DFT results

r2SCAN run on ScTa₂Fe₃ in P4/mmm (remark: other calculations of this phase find no net moment) finished: magnetic moment per formula unit = 1.24 μB
r2SCAN run on EuTa₂O₆ in P4/mmm finished: magnetic moment per formula unit = 0.00 μB